crystal & symmetry & theory & remark & result \\
\hline
Sr2PdAl2 & C2/c & r²SCAN & - & elastic modulus c44 17.5 GPa; elastic modulus c55 16.5 GPa; elastic modulus c66 19.4 GPa; elastic modulus c15 5.8 GPa; elastic modulus c25 -1.7 GPa; elastic modulus c35 -15.8 GPa \\
strontium gallium rhodium oxide Sr3GaRhO6 & R-3c & r2SCAN shifted to the HSE06 gap & - & ordinary index n_o at 589 nm (E ⊥ c) 2.06; refractive index at 589 nm for light polarized along c 2.22 \\
Al3Mo electrode on a-HfO2 & - & r2SCAN with HSE06 band edges & a learned potential made the glass; doubtful & φ_Bp 4.416 eV \\
Y4CSe & P2/m & r²SCAN & - & atomic volume 26 Å3/atom \\